DFT results

Ag8Zn16B8O31Te (space group Cm) by r²SCANh => unit cell volume 1368 Å³, number of formula units Z 2
Cs3PO2S2 (space group Pnma) by r2SCAN => unit cell volume 939.8 Å³, number of atoms in the cell 32
GeSn3TeSe3 (space group Amm2) by PET-MAD-S 1.6 (machine-learned potential) => unit cell volume 448.7 Å³, number of formula units Z 2
Cd15Be8AuO24 (space group P1) by r2SCAN => unit cell volume (Z = 1) 579.4 Å³
RuNi3Al4 (space group Im-3m, no. 229) by rMS-RPBEl => unit cell volume 197.4 Å³, number of atoms in the cell 16
K2C3O7 (space group C2, no. 5) by r2SCAN => unit cell volume 362.9 Å³, number of atoms in the cell 24, volume per atom 15.12 Å³
CdFeO2 (space group P4/mmm) by rev-vdW-DF2 => unit cell volume (Z = 1) 46.99 Å³
Ti8W (space group I4/mmm) by HSEsol => unit cell volume (Z = 2) 299.2 Å³, volume per atom 16.62 Å³